Computed values

FeCr4F12 [Immm, No. 71] by r2SCAN+U -> distance between the nearest chromium and fluorine atoms 1.92 Å, distance between the nearest iron and fluorine atoms 2.20 Å
Ta3W [Cmcm, No. 63] by r2SCAN meta-GGA -> distance between the nearest tantalum and tungsten atoms 2.81 Å, dNN(Ta–Ta) 2.82 Å